First-principles data

[MACE-MPA-0 (machine-learned potential)] CrCu4 (I4/m): cell volume = 126.7 Å³, number of formula units Z = 2
[r²SCAN+rVV10] Ag2HgSiTe3S (Cm): cell volume = 455.8 Å³, number of atoms in the cell = 16
[DFT-r2SCAN] A15 Cr3Rh: cell volume = 96.49 Å³, number of atoms in the cell = 8
[PET-OMAD-S (machine-learned potential)] Sr3Hg2 (P4/mbm): cell volume (Z = 2) = 347.5 Å³, volume per atom = 34.75 Å³
[Stillinger-Weber (force field)] HgZnSe2 (Ima2): cell volume = 809.1 Å³, number of formula units Z = 8
[PET-OMat-S (machine-learned potential)] γ'-molybdenum monocarbide: cell volume (8 atoms) = 83.57 Å³, volume per atom = 10.45 Å³
[PET-MAD-S 1.6 (machine-learned potential)] In5GaSb6 (P3m1): cell volume = 407.8 Å³, number of atoms in the cell = 12
[DFT-r2SCAN] YLuAl2O6 (R3): cell volume (hexagonal axes) = 334.9 Å³, number of atoms in the cell = 30
[GFN1-xTB (tight binding)] CSi5 (P2/c): cell volume (Z = 2) = 214.2 Å³
[BEEF-vdW] CoGaAl (P42/mmc): cell volume (Z = 2) = 90.73 Å³, volume per atom = 15.12 Å³
[DFT-r2SCAN] BAl3N2As2 (Cm): cell volume (Z = 2) = 223.2 Å³
[vdW-DF-cx] Ir2CuZn5 (I4/mmm): cell volume = 209.4 Å³, number of atoms in the cell = 16
[PBE+U] Ni2InAlO5 (P6_3/mmc): cell volume = 206.8 Å³, number of atoms in the cell = 18
[PET-OMat-S (machine-learned potential)] epsilon-tantalum mononitride (P-62m): cell volume = 69.36 Å³, number of atoms in the cell = 6
[r²SCAN+U] NiIn3O6 (P-1): cell volume = 721.2 Å³, number of atoms in the cell = 60
[DFT-r2SCAN] Mg3Ga6As8 (Pmm2): cell volume (Z = 1) = 391.5 Å³, volume per atom = 23.03 Å³